First-principles data

Calculations on dolomite-type C₂MgO₆Sr with r²SCAN yield a mass density of 3.36 g cm⁻³, an energy relative to competing phases of 10 meV/atom and an E_coh of 5.91 eV/atom.
Calculations on Rb2KTeH in P4/mmm (+1% uniaxial strain along [100]) with r²SCAN yield a wavenumber of the lowest-lying optical phonon at the Brillouin zone centre (negative if imaginary) of 39.28 cm^-1, a ⟨ε_∞⟩ of 3.566 and an orientationally averaged refractive index in the long-wavelength limit of 1.888.
Calculations on tetragonal MnPt₅Si in P4/mmm, No. 123 with r²SCAN yield a rigidity modulus of 85.2 GPa, an E of 227 GPa, a lateral contraction ratio ν of 0.33, a mass density of 16.5 g cm⁻³, a bulk modulus of 222 GPa and an A_U of 0.39.
With r2SCAN+U+rVV10, we obtain for tetragonal Br₈FeTl₅ in I4̄, No. 82 a mean atomic volume of 40.1 Å3/atom.
Calculations on Pd substituting for Ni in VNi2Al in P4/mmm (1 in 16) with PBEsol yield a density of states within about 0.4 eV of the Fermi energy of 0.883 states/eV per atom.
With r²SCAN, we obtain for NdZnIn in P63/mmc a main component V_zz of the EFG tensor at Zn of 6.40 ×10²¹ V/m², an asymmetry parameter η of the Zn EFG tensor of 0.00, an absolute value of eQV_zz/h at the zinc nucleus of 18.9 MHz, a Zn NQR frequency ν_NQR (highest line) of 5.66 MHz, a main component V_zz of the EFG tensor at In of 6.56 ×10²¹ V/m² and an asymmetry parameter η of the In EFG tensor of 0.00.
Calculations on monoclinic MgSb₂Se₄ in C2/m, No. 12 (at 300 K) with r2SCAN+rVV10 yield a median phonon group velocity (heat-carrying modes, minimum-κ direction) of 0.93 km/s and a median lifetime of heat-carrying phonons along the direction of lowest thermal conductivity of 15 ps.
With PBEsol, we obtain for Y2Cu4Bi5 in I4/mmm a mean atomic volume of 22.6 Å3/atom.